DFT results

According to DFT-r2SCAN, Ba5 P1 (space group C2/m, monoclinic) has an atomic volume of 53 Å3/atom. At the DFT-r2SCAN level, B1 Ni2 Zn1 (space group C2/m, monoclinic) shows a shear modulus G of 75.1 GPa, a modulus of elasticity of 199 GPa, a transverse contraction ratio of 0.33, a crystallographic density D$_x$ of 8.15 g/cm3, a K of 191 GPa and a universal elastic anisotropy index of 1.3. According to DFT-r2SCAN, Cu1 Ir2 O6(100) (space group P4$_2$/mnm, tetragonal) (terminated by 2 O (out of 3 O), with O (out of 3 O) and CuIr$_2$ beneath) has a site-projected magnetic moment of the outermost Cu atoms of 0.14 μB. At the r2SCAN+rVV10 level, CuAsTe2 (space group Pnma) shows an in-plane m$_e$* of 0.29 m_0, an electron DOS effective mass of 0.61 m_0, an effective density of states in the conduction band at 300 K of 1.2e+19 cm⁻³, an energy difference between the first and second conduction bands of 0.00 eV, a hole effective mass of 0.62 m_0 and an in-plane hole effective mass m*$_h$,∥ of 0.57 m_0. At the DFT-HSE06 level, Si at the Ga position in As7 Ga8 Sb1 (space group F$\bar{4}$3m, cubic) (16e (0.13, 0.13, 0.13)) shows a donor level (0/+1) above E$_v$ of 0.91 eV and a donor level (0/+1) below E$_c$ of 0.00 eV. According to DFT-PBEsol, As1 Ga5 P1 Sb3 (space group R3m, rhombohedral) ((10$\bar{1}$0) biaxial strain, ε = +0.8%) has a softest optical mode frequency at q = 0 (negative if unstable) of 34.62 cm-1. At the DFT-HSE06 level, Al1 La1 S4 Sr1 (space group P2$_1$/m, monoclinic) shows a theoretical minimum direct band gap of 2.92 eV and a theoretical band gap with SOC of 2.63 eV. At the HSE06 with spin–orbit coupling level, electrons in CuAlTeSe (space group I212121) shows a Seebeck coefficient at 300 K and a carrier concentration of 1e+18 cm⁻³ of -282 μV K⁻¹, a Seebeck coefficient at 300 K and a carrier concentration of 1e+19 cm⁻³ of -114 μV K⁻¹ and a Seebeck coefficient at 300 K and a carrier concentration of 1e+20 cm⁻³ of -32 μV K⁻¹. According to r2SCAN+U, Co1 Fe1 O7 P2 (space group P1, triclinic) (remark: has imaginary modes) has a wavenumber of the most imaginary phonon mode of -21 cm-1, a highest phonon frequency ω$_{max}$ of 1220 cm-1 and a highest long-wavelength LO phonon frequency ω$_{LO}$ of 1209 cm-1. According to MACE-MPA-0 (machine-learned potential), primitive mixed CuAu copper zinc tin selenide has a highest zone-center phonon frequency of the computed cell of 202.7 cm-1. At the DFT-r2SCAN level, LaMgGa4 (space group P6/mmm) shows a 450 nm reflectance of 59 %, a 550 nm reflectance of 63 %, a 633 nm reflectance of 68 % and a 650 nm reflectance of 68 %. According to HSE06 with spin–orbit coupling, positive charge carriers (holes) in BaV$_2$O$_6$ (barium metavanadate) (space group C222, orthorhombic) has a maximum power factor divided by relaxation time at 300 K of 7.1 ×10¹⁰ W/(m K² s), a maximum power factor divided by relaxation time at 600 K of 8.9 ×10¹⁰ W/(m K² s) and a maximum power factor divided by relaxation time at 900 K of 9.0 ×10¹⁰ W/(m K² s). At the r2SCAN+rVV10 level, the Ta$_4$N$_5$(001)/GdTaO$_4$(11$\bar{1}$) interface shows a minimum distance across the interface d$_{min}$ of 2.01 angstrom and a dipole-induced potential shift at the interface of -0.66 eV. At the PET-MAD-S 1.6 (machine-learned potential) level, Al1 F6 Li1 Rb2 (space group P$\bar{3}$m1, trigonal) ((11$\bar{2}$0) biaxial strain, ε = -1%) shows a strain-induced change in total energy of 0.757 meV/atom and a ⟨σ$_∥$⟩ (tension positive) of -0.832 GPa. According to HSE06+D3(BJ), ZrTe2Se (space group P21/m) has a formation energy per atom of -1.0 eV per atom. At the r2SCAN+rVV10 level, TlPuSn2Cl8 (space group P-1) shows an on-site magnetic moment m_Pu of 4.71 μB.